DFT results

r2SCAN run on Ba2Sr3Ca6 (Immm, #71) finished: theoretical band gap = 0.00 eV
r2SCAN+rVV10 run on CsAu2 (Pmma, #51) finished: crystal density = 8.66 g cm⁻³, energy above the convex hull of competing phases = 70 meV atom⁻¹, cohesive energy = 2.99 eV/atom, density of states at the Fermi level = 0.22 per eV per atom
r2SCAN+rVV10 run on Pt3TiTeSe7 (Cm, #8) finished: E_form = -0.59 eV/atom
r2SCAN run on hexagonal perovskite BaNiO3 finished: E_form = -1.96 eV/atom
HSE06 with spin–orbit coupling run on HfTi2Pd4As4 (Pm, #6), electrons in the conduction band finished: 300 K Seebeck coefficient when doped to 1e+18 carriers per cubic centimeter = 3 μV K⁻¹, 300 K Seebeck coefficient when doped to 1e+19 carriers per cubic centimeter = 3 μV K⁻¹, 300 K Seebeck coefficient when doped to 1e+20 carriers per cubic centimeter = 0 μV K⁻¹, 300 K Seebeck coefficient when doped to 1e+21 carriers per cubic centimeter = -28 μV K⁻¹
r2SCAN run on Ca2Cu5Zn5 (Pmmm, #47) finished: PDOS(E_F) of calcium 3d orbitals per eV per atom of Ca = 0.50, PDOS(E_F) of copper 3d orbitals per eV per atom of Cu = 0.083, PDOS(E_F) of zinc 3d orbitals per eV per atom of Zn = 0.008
r2SCAN run on CaMgP2O7 (P-1, #2) finished: strongest IR peak position = 1148 cm⁻¹, I_IR of the strongest band = 1220 km/mol, IR intensity summed over all modes = 7298 km/mol, wavenumber of the highest-lying longitudinal polar phonon = 1246 cm⁻¹
r2SCAN+rVV10 run on C7H8ClNO (P2_1/c, #14) finished: distance to the convex hull = 220 meV atom⁻¹, cohesive energy = 4.76 eV/atom, crystal density = 1.47 g cm⁻³